Calculated properties

Within r²SCAN+rVV10, orthorhombic Zn2SnO4 (100) [spinel (110)] covered by orthorhombic TiSi (110) (remark: this method failed a lab check: work of separation) is found to have a work of separation of 2.33 J/m².
tetragonal Ga2Te5 (121) covered by pyrite-type PdAs2 (100) was studied in r²SCAN+rVV10 (remark: this method failed a lab check: work of separation), where its work of separation equals 0.77 J/m².
tetragonal ZrH2 (101) covered by orthorhombic Pd2B (101) was studied in r²SCAN+rVV10, where its work of separation equals 2.69 J/m², its shortest distance across equals 2.06 Å and its contact potential equals 1.40 eV.
Within r²SCAN+rVV10, loellingite FeAs2 (010) covered by cubic AlAs (110) is found to have a work of separation of 0.876 J/m², a shortest distance across of 2.44 Å and an interface dipole of -0.491 eV.